Formula, Symmetry, Case, Method, Result
NaBaBi, Pnma, temperature: 300, "Boltzmann equation in PET-MAD, on a structure that the potential relaxed and DFT didn't", "direction-averaged lattice thermal conductivity at 300 K from the phonon BTE with a machine-learning interatomic potential 1.26 W/m·K; highest principal lattice thermal conductivity at 300 K from the Peierls–Boltzmann equation with a machine-learned force field 1.41 W/m·K; phonon thermal conductivity κ_ph in the direction where it is lowest, from the Boltzmann equation with an ML potential at 300 K 0.99 W/m·K; ratio of maximum to minimum directional lattice thermal conductivity at 300 K from the Boltzmann transport equation with a machine learning interatomic potential 1.42; isotropic average of κ_l at 300 K in the absence of isotopic disorder (MLFF-based Boltzmann transport calculation) 1.27 W/m·K; mean ratio of phonon linewidth to phonon frequency at 300 K from the Boltzmann equation with MLIP force constants 1.97 %"
Ba2In4GaAl3, P-4m2, -, r²SCAN, "ε″ (interband, 3 eV) 16; ε″ (interband, 5 eV) 4.2"
CaPd5Sn, P4/mmm, -, r²SCAN, DOS at E_F with SOC 0.29 per eV per atom
C13H15BrO3, P2_1, -, r2SCAN+rVV10, energy above the hull (EAH) 226 meV per atom; atomisation energy per atom 4.73 eV atom⁻¹; volumetric mass density 1.61 g/cm³
γ-GeSe, -, -, r2SCAN+rVV10, per-atom electron population of the occupied Ge(4s) states 1.6; Ge 4s-band center vs. VBM (occupied states) -8.66 eV; per-atom electron population of the occupied Ge(4p) states 2.2; per-atom electron population of the occupied Se(4p) states 4.3; Se 4p-band center vs. VBM (occupied states) -4.23 eV
La3In4, Cmcm, -, r²SCAN, "color coordinate L* 78; CIE 1976 a* coordinate 0.00; CIELAB yellow-blue coordinate b* 5; CIE 1976 a,b chroma 5"
Ba2TmBiO6, R-3, -, r²SCAN, energy of the self-trapped electron level below the conduction band edge 1.36 eV; self-trapping energy E_ST for electrons 0.38 eV
KInZrBr6, P-31c, -, r2SCAN+rVV10, per-atom electron population of the occupied Br(4p) states 5.4; Br 4p-band center vs. VBM (occupied states) -2.36 eV